First-principles data

We ran r2SCAN+rVV10 on amorphous Si22.7B12.8O64.5 (remark: a learned potential made the glass) and found that its phonon contribution to the entropy at room temperature is 1.68 k_B per atom and its phonon zero-point energy is 113 meV atom⁻¹.
We ran PBEsol+DMFT on tetragonal TiTa3 in P4/mmm, #123 and found that its Sommerfeld coefficient is 16.592 mJ/(mol K²).
We ran DFT-r2SCAN on monoclinic Ti3Au2Zn4 in C2/m, #12 and found that its ΔE_hull is 23 meV atom⁻¹, its atomisation energy per atom is 3.32 eV atom⁻¹, its N(E_F) is 0.54 per eV per atom, its unrenormalised electronic heat capacity coefficient is 11.43 mJ/(mol K²), its crystal density is 9.40 g/cm³ and its spin-orbit-corrected formation energy per atom is -0.362 eV atom⁻¹.
When monoclinic ScAsS3 in P21/m, #11 is calculated with r2SCAN+rVV10, harmonic, the r2SCAN ratio of the top to the bottom of the first phonon gap (1 if gapless) is 1, the vibrational zero-point energy at the r²SCAN level is 39.3 meV atom⁻¹ and the r2SCAN vibrational entropy at 298 K is 141.0 J/(mol K).
We ran DFT-r2SCAN on cubic SrCa3Mg in Pm-3m, #221 and found that its ΔE_hull is 80 meV atom⁻¹, its atomisation energy per atom is 1.91 eV atom⁻¹, its N(E_F) is 0.99 per eV per atom, its unrenormalised electronic heat capacity coefficient is 11.60 mJ/(mol K²) and its crystal density is 1.88 g/cm³.
We ran PBEsol+DMFT on CsCl-type CoGa and found that its Sommerfeld coefficient is 3.730 mJ/(mol K²).
When SiC (F-43m) is measured, the standard entropy is 16.61 J/(mol K) (β, cubic, 298 K). When 3C-carborundum (SiC) is calculated with DFT-r2SCAN, the vibrational entropy S_vib at T = 50 K is 0.2 J/(mol K), the vibrational entropy S_vib at T = 100 K is 1.4 J/(mol K), the vibrational entropy S_vib at T = 200 K is 7.8 J/(mol K), the vibrational entropy S_vib at T = 298 K is 16.2 J/(mol K), the vibrational entropy S_vib at T = 600 K is 40.4 J/(mol K) and the vibrational entropy S_vib at T = 1000 K is 63.2 J/(mol K).
We ran DFT-r2SCAN on Sr2Pd2Zn in Immm and found that its ΔE_hull is 0.0 meV atom⁻¹, its atomisation energy per atom is 3.26 eV atom⁻¹, its N(E_F) is 0.46 per eV per atom, its unrenormalised electronic heat capacity coefficient is 5.45 mJ/(mol K²) and its crystal density is 6.27 g/cm³.
We ran harmonic phonons (r2SCAN, with PBEsol+U's Born charges) on triclinic Li18ZnNi3Mn4(CO3)8F18 in P-1, #2 and found that its r2SCAN vibrational entropy at 298 K is 1231 J/(mol K), its r²SCAN-calculated harmonic lattice heat capacity C_v at 298 K is 1330 J/(mol K), its frequency of the top phonon branch at Γ at the r2SCAN level, ignoring LO-TO splitting is 1522 cm-1, its phonon ω_min (r2SCAN, negative if imaginary, else 0) is 0 cm-1, its lowest zone-center optical phonon frequency from r2SCAN (imaginary modes shown as negative) is 58 cm-1 and its r²SCAN mean phonon frequency is 458 cm-1.
We ran DFT-r2SCAN on monoclinic CuZnSe2 in Cm, #8 and found that its ΔE_hull is 48 meV atom⁻¹, its atomisation energy per atom is 3.08 eV atom⁻¹, its N(E_F) is 0.52 per eV per atom, its unrenormalised electronic heat capacity coefficient is 4.92 mJ/(mol K²) and its crystal density is 5.56 g/cm³.
When hexagonal TiPdPt in P63/mmc, #194 is calculated with PBEsol+DMFT, the Sommerfeld coefficient is 6.720 mJ/(mol K²).
We ran r2SCAN+rVV10 on Sr2RhGa in R3m and found that its ΔE_hull is 17 meV atom⁻¹, its atomisation energy per atom is 3.68 eV atom⁻¹, its N(E_F) is 0.67 per eV per atom, its unrenormalised electronic heat capacity coefficient is 6.28 mJ/(mol K²) and its crystal density is 4.46 g/cm³.
When orthorhombic MgMn5Rh6 in Immm, #71 is calculated with DFT-r2SCAN, the ΔE_hull is 0.0 meV atom⁻¹, the atomisation energy per atom is 4.65 eV atom⁻¹, the N(E_F) is 0.66 per eV per atom, the unrenormalised electronic heat capacity coefficient is 18.6 mJ/(mol K²) and the crystal density is 9.02 g/cm³.
We ran DFT-r2SCAN on Sc5Bi2 in Cmcm and found that its ΔE_hull is 16 meV atom⁻¹, its atomisation energy per atom is 4.08 eV atom⁻¹, its N(E_F) is 0.85 per eV per atom, its unrenormalised electronic heat capacity coefficient is 14.00 mJ/(mol K²), its crystal density is 6.19 g/cm³ and its spin-orbit-corrected formation energy per atom is -0.522 eV atom⁻¹.
When tetragonal Ti4NO in I41md, #109 is calculated with PBEsol+DMFT, the Sommerfeld coefficient is 8.712 mJ/(mol K²).
We ran PBEsol+DMFT on monoclinic TiTaSe4 in C2/m, #12 and found that its Sommerfeld coefficient is 6.834 mJ/(mol K²).
We ran DFT-r2SCAN on normal spinel magnesium orthostannate (Mg2SnO4) in Fd-3m, #227 and found that its heat capacity at 50 K and constant volume is 11.2 J/(mol K), its heat capacity at 100 K and constant volume is 40.6 J/(mol K), its heat capacity at 200 K and constant volume is 98.0 J/(mol K), its heat capacity at 298 K and constant volume is 129.5 J/(mol K), its heat capacity at 600 K and constant volume is 161.0 J/(mol K) and its heat capacity at 1000 K and constant volume is 169.4 J/(mol K).
We ran r2SCAN+rVV10 on Li2ZnI4 in Pnma and found that its vibrational entropy S_vib at T = 50 K is 65.1 J/(mol K), its vibrational entropy S_vib at T = 100 K is 142.1 J/(mol K), its vibrational entropy S_vib at T = 200 K is 246.4 J/(mol K), its vibrational entropy S_vib at T = 298 K is 312.9 J/(mol K), its vibrational entropy S_vib at T = 600 K is 432.6 J/(mol K) and its vibrational entropy S_vib at T = 1000 K is 521.5 J/(mol K).
We ran r2SCAN+rVV10 on triclinic YPSe2S2 in P-1, #2 and found that its vibrational entropy S_vib at T = 50 K is 24.0 J/(mol K), its vibrational entropy S_vib at T = 100 K is 67.2 J/(mol K), its vibrational entropy S_vib at T = 200 K is 137.4 J/(mol K), its vibrational entropy S_vib at T = 298 K is 187.8 J/(mol K), its vibrational entropy S_vib at T = 600 K is 285.6 J/(mol K) and its vibrational entropy S_vib at T = 1000 K is 360.6 J/(mol K).
We ran PBEsol+DMFT on the (11-20) surface of MoRhCo2 in P3m1 (4.0 Å film) and found that its Sommerfeld coefficient is 106.32 mJ/(mol K²).
When tetragonal Na2Ti2As2O in I4/mmm, #139 is calculated with DFT-r2SCAN, the heat capacity at 50 K and constant volume is 37.1 J/(mol K), the heat capacity at 100 K and constant volume is 97.3 J/(mol K), the heat capacity at 200 K and constant volume is 142.8 J/(mol K), the heat capacity at 298 K and constant volume is 157.5 J/(mol K), the heat capacity at 600 K and constant volume is 170.1 J/(mol K) and the heat capacity at 1000 K and constant volume is 172.9 J/(mol K).
We ran DFT-r2SCAN on Ti5S4 in I4/m and found that its ΔE_hull is 84 meV atom⁻¹, its atomisation energy per atom is 5.34 eV atom⁻¹, its N(E_F) is 0.82 per eV per atom, its unrenormalised electronic heat capacity coefficient is 17.37 mJ/(mol K²) and its crystal density is 4.12 g/cm³.
When a (1 1 0) slab of tetragonal Ta5Mo in P4/mmm, #123 (4.6 Å film) is calculated with PBEsol+DMFT, the Sommerfeld coefficient is 21.558 mJ/(mol K²).
We ran PET-MAD, harmonic, at constant volume, on a structure that the potential relaxed and DFT didn't on trigonal YBiSnO6 in P321, #150 and found that its constant-volume heat capacity C_V at 298 K (MLIP, harmonic approximation) is 174.6 J/(mol K).